First-principles data

Formula; Space group; Case; Theory; Result
Pt(NH3)2(NO2)2; C2/m; -; r2SCAN+rVV10; "me*[010] 1.4 mₑ; conduction-band effective mass at 11° from the a axis 2.3 mₑ; electron effective mass me* at 11° from the (001) normal 5.8 mₑ"
(001) alpha-PbO2-type GeO2 surface; -; O termination above Ge, from the bulk band edges; HSE06; surface ionization potential 8.94 eV
SrLa2TiN4; Cmcm; -; r²SCAN; "band gap pressure coefficient -29.6 meV/GPa; calculated band gap volume deformation potential 2.97 eV; calculated rate of change of the minimum vertical gap with the natural logarithm of volume 2.70 eV; bulk modulus B 100 GPa"
Cd4SSe3; P3m1; -; r²SCAN; "softest optical mode frequency at q = 0 (negative if unstable) 28.34 cm⁻¹; average κL at 300 K 7.010 W/(m K); in-plane (⊥ c) lattice thermal conductivity at 300 K 7.176 W/(m K); phonon thermal conductivity along the c-axis at 300 K 6.676 W/(m K); average lattice thermal conductivity of the isotopically pure crystal at 300 K 7.211 W/(m K)"